First-principles data

r²SCAN gives W5SiB2 [I4/mcm] a net magnetization of 0.00 Bohr magnetons per atom.
r²SCAN+rVV10 gives cubic Fr2AgInCl6 [Fm-3m] a volume of 28.8 Å^3/atom.
PBEsol gives a Mn dopant on an Ir site (MnIr) (14-fold site) in rhombohedral Zr3Ir4 [R-3] (1 out of 16) a substitution energy of 0.84 eV.
r²SCAN+U gives monoclinic TiTcO4 [P21/c] a ΔH_f of -2.53 eV per atom.
r²SCAN gives hexagonal MgTa3S6 [P6322] an absorptive part of the interband relative permittivity at 0.5 eV of 0.54, an absorptive part of the interband relative permittivity at 0.75 eV of 0.05, an absorptive part of the interband relative permittivity at 1 eV of 0.00, an absorptive part of the interband relative permittivity at 1.25 eV of 0.00, an absorptive part of the interband relative permittivity at 1.5 eV of 0.03 and an absorptive part of the interband relative permittivity at 2 eV of 1.5.
r²SCAN gives BaHo4Si5O17 [P21/m] (remark: 4f levels left out) a ΔE_hull of 0.0 meV per atom and a mass density of 5.62 g/cc.
AM05 predicts that Pb4S2SeTe [I-4m2] (at 1.5 GPa) has a volume of 27.9 Å^3/atom.
r²SCAN gives monoclinic CaS3O10 [P21/c] a C46 of 3.0 GPa.
PBEsol predicts that monoclinic Ag2Li2RhO4 [C2/m] has a mass density of 6.488 g/cc, an average nearest-neighbor distance of 2.001 angstrom, a lattice constant a of 11.55 angstrom, a b-axis lattice constant of 3.070 angstrom, a unit-cell edge length c of 6.926 angstrom and a conventional-cell β of 124.3 °.
r²SCAN+rVV10 predicts that Nb3SBr7 [P3m1] (at 600 K) has a κ_L along a of 2.8 W/(m·K), a lattice thermal conductivity along the b axis of 2.8 W/(m·K) and a phonon thermal conductivity parallel to c of 0.64 W/(m·K).
r²SCAN+rVV10 shifted to the HSE06 gap predicts that Rb2Tl2PbBr6 [C2/m] has a direct absorption onset at α = 1 μm⁻¹ of 3.80 eV, a calculated absorption onset energy minus bandgap of 0.12 eV, a direct absorption onset at α = 10 μm⁻¹ of 4.10 eV, an α_direct at λ = 589 nm of 0.00 per μm and an ideal solar cell efficiency for a 0.5 μm thick absorber with direct absorption only of 0.2 %.
r²SCAN gives cubic V6GeSi [Pm-3] a magnetic moment on the vanadium atom of 0.16 μB.